Calculated properties

Calculations on tetragonal LiCuAl2Se4 (101) in No. 82 (against: water) with band alignment (HSE06, as a correction to r2SCAN+rVV10) (remark: from the mean of two faces 0.5 eV apart; about 0.4 eV more on a face of like energy) yield a margin for making hydrogen at pH 7 by HSE06 of 0.87 eV.